{"formula": "2D heterostructure LaOI/ZrSSe", "xc": "r2SCAN+rVV10", "interface binding energy [meV/Å²]": 11.5, "interlayer spacing [Å]": 3.60, "interface dipole (ID) [eV]": -0.119}
{"formula": "cubic Bi12Rh4Ba", "sg": "Im-3", "xc": "r2SCAN+rVV10", "density of states at the Fermi level with spin-orbit coupling [per eV per atom]": 0.58}
{"formula": "cubic Ag3Na4KF12", "sg": "Im-3", "xc": "HSE", "calculated energy gap for one spin direction [eV]": 4.06}
{"formula": "Ca3Pd2P3", "sg": "Cmcm", "xc": "r²SCAN", "E_form [eV atom⁻¹]": -1.15}
{"formula": "orthorhombic ordered Sc0.25Al0.5Ga0.25N", "sg": "Pmm2", "case": "lattice fixed to that of YAl2GaN4", "xc": "GGA-PBEsol", "remark": "without LO-TO splitting", "highest optical phonon frequency at Γ [1/cm]": 658}
{"formula": "half-Heusler TaFeSb", "sg": "F-43m", "xc": "r²SCAN", "Fröhlich α (electrons)": 0.240, "polaron binding energy for electrons [meV]": 10, "electron effective mass including polaronic renormalisation [m_0]": 0.37, "hole–LO-phonon Fröhlich coupling α_h": 0.388, "hole-polaron binding energy E_b [meV]": 17, "hole-polaron mass m_pol [m_0]": 1.1}
{"formula": "TlMg3Hg4Cd8S16", "sg": "P-42m", "xc": "HSEsol", "calculated energy gap [eV]": 0.75}
{"formula": "orthorhombic Na2KP", "sg": "Pmmn", "xc": "HSE", "calculated energy gap [eV]": 0.86}
{"formula": "rhombohedral IrCoF6", "sg": "R-3", "xc": "r2SCAN+U", "electron effective mass for density of states calculations [m_0]": 18, "effective conduction band density of states (300 K) [per cm³]": 1.9e+21, "energy difference from the first conduction band to the next with the same spin [eV]": 2.31, "effective mass of a hole (m*_h) [m_0]": 16, "valence-band density-of-states effective mass [m_0]": 17, "effective density of states in the valence band at 300 K [per cm³]": 1.8e+21}
{"formula": "RbNdTe4", "sg": "P4/nbm", "xc": "r2SCAN+rVV10", "m_e* [m_0]": 0.53}
{"formula": "orthorhombic BeTbCsSe3", "sg": "Cmcm", "xc": "r2SCAN+rVV10", "effective mass of holes in the a direction [m_0]": 0.25, "hole mass parallel to the c-axis [m_0]": 3.5, "m*_h,b [m_0]": 5.1}
{"formula": "Li3TaO4", "sg": "Pmn21", "xc": "r²SCAN", "remark": "signs depend on the cell's orientation", "ionic Pockels tensor component r33^ion [pm/V]": 1.41, "ionic Pockels tensor component r13^ion [pm/V]": 0.10, "ionic Pockels tensor component r51^ion [pm/V]": 0.01, "ionic Pockels tensor component r42^ion [pm/V]": -0.03, "ionic Pockels tensor component r23^ion [pm/V]": -0.24}